Computed values

Calculations on trigonal Pb$_6$SSe$_4$Te in P3m1 with r2SCAN yield a volume of the conventional unit cell of 357.9 Å³, a number of formula units Z of 1 and a volume per atom of 29.82 Å³.

Calculations on rubidium potassium sodium bromide (Rb2KNa3Br6) in C2/m, #12 with r2SCAN+rVV10 yield a cell volume (Z = 2) of 757.9 Å³.

With r2SCAN, we obtain for orthorhombic Ag$_3$Ba$_2$Ge$_5$ in Ibam a conventional cell volume (Z = 4) of 921.6 Å³ and a volume per atom of 23.04 Å³.

With PBEsol, we obtain for hexagonal Ga$_2$NiMg$_6$ in P$\bar{6}$2m a volume of the conventional unit cell of 166.8 Å³ and a number of formula units Z of 1.

With r2SCAN, we obtain for monoclinic RhLa$_2$CaO$_6$ in P2$_1$/c a cell volume of 273.0 Å³ and a number of formula units Z of 2.

With PBE, we obtain for CsAg in Fm-3m a volume of the conventional unit cell of 464.4 Å³, a number of formula units Z of 4 and a volume per atom of 58.05 Å³.

With LDA, we obtain for ErCl3 in C2/m a cell volume V (16 atoms) of 438.2 Å³ and a volume per atom of 27.39 Å³.

With r2SCAN, we obtain for hexagonal Bi$_2$MnZr$_6$ in P$\bar{6}$2m a unit cell volume (Z = 1) of 204.0 Å³ and a volume per atom of 22.67 Å³.

With PET-OMat-S (machine-learned potential), we obtain for rhombohedral CuInAu$_2$Sb$_2$ in R3m a unit-cell volume (hexagonal axes) of 422.5 Å³ and a number of atoms in the cell of 18.

With r2SCAN+U, we obtain for monoclinic Fe$_2$O$_5$As in C2/c a conventional cell volume of 385.3 Å³ and a number of atoms in the cell of 32.

Calculations on monoclinic AgCs$_2$BAs$_2$ in C2/m with r2SCAN yield a unit cell volume of 424.3 Å³ and a number of formula units Z of 2.

Calculations on cubic Bi$_2$NaSb$_3$O$_{11}$ in Pn$\bar{3}$ with r2SCAN yield a unit cell volume (Z = 4) of 864.3 Å³ and a volume per atom of 12.71 Å³.

Calculations on Ag2BiScSe4 in P2/m with r2SCAN yield a unit cell volume of 188.2 Å³ and a number of formula units Z of 1.

With r2SCAN+D3, we obtain for alpha-Na$_2$B$_4$O$_7$ in P$\bar{1}$ a conventional cell volume (52 atoms) of 571.5 Å³.

Calculations on ZrPtS4 in P2/m with PET-OMat-S+D3(BJ) (machine-learned potential) yield a cell volume (Z = 1) of 119.5 Å³.

Calculations on zinc-blende GaAs in F-43m with PBE yield a volume of the conventional unit cell of 192.0 Å³ and a number of formula units Z of 4.

With r2SCAN+D4, we obtain for rhombohedral H$_3$O$_4$I in R3c a unit cell volume (hexagonal axes, 48 atoms) of 499.7 Å³.

Calculations on Tl4OBr2 in C2/m with r2SCAN+rVV10 yield a volume of the conventional unit cell (14 atoms) of 394.8 Å³.

Calculations on rhombohedral Cu$_3$Rb$_2$KAs$_2$ in R$\bar{3}$m with N12 yield a unit cell volume (hexagonal axes) of 625.7 Å³ and a number of formula units Z of 3.

Calculations on MgPb2Sn2Te5 in Imm2 with HSE06 yield a unit-cell volume (20 atoms) of 640.9 Å³.

With r2SCAN, we obtain for Ta2Ti3Pt3 in Cmmm a volume of the conventional unit cell (16 atoms) of 258.0 Å³.

With PET-OMat-S (machine-learned potential), we obtain for orthorhombic Cu$_6$SbAsSe$_8$ in Amm2 a unit-cell volume (Z = 2) of 726.1 Å³ and a volume per atom of 22.69 Å³.

Calculations on cubic Os$_3$Pa in Pm$\bar{3}$m with r2SCAN+rVV10 yield a volume of the conventional unit cell (4 atoms) of 65.96 Å³.

With PBEsol, we obtain for orthorhombic NbP$_2$ in Immm a unit cell volume of 190.0 Å³, a number of atoms in the cell of 12 and a volume per atom of 15.83 Å³.

With r2SCAN, we obtain for orthorhombic BeZnTe$_2$ in Pna2$_1$ a unit-cell volume of 406.9 Å³ and a number of atoms in the cell of 16.

With r2SCAN, we obtain for tetragonal Al$_8$Fe$_4$Th in I4/mmm a volume of the unit cell of 391.3 Å³ and a number of formula units Z of 2.

With r2SCAN, we obtain for monoclinic Hf$_2$ZrCN$_2$ in C2 a unit cell volume of 289.6 Å³, a number of formula units Z of 4 and a volume per atom of 12.07 Å³.

With r2SCAN, we obtain for monoclinic Ga$_2$CuBa$_2$ in C2/m a cell volume (Z = 4) of 562.0 Å³.

With r2SCAN, we obtain for hexagonal Au$_3$Ni$_2$Ti$_3$ in P$\bar{6}$2m a volume of the unit cell (Z = 1) of 121.6 Å³.

With vdW-DF2, we obtain for rhombohedral AlMo$_3$Nb$_3$Ta in R3 a volume of the unit cell (hexagonal axes, 24 atoms) of 430.2 Å³ and a volume per atom of 17.93 Å³.

With PBE, we obtain for cubic Zn$_3$MgO$_4$ in Pm$\bar{3}$m a unit-cell volume of 80.21 Å³ and a number of formula units Z of 1.

Calculations on tetragonal SnCdO$_2$ in P4mm with rev-vdW-DF2 yield a cell volume V (Z = 1) of 69.66 Å³.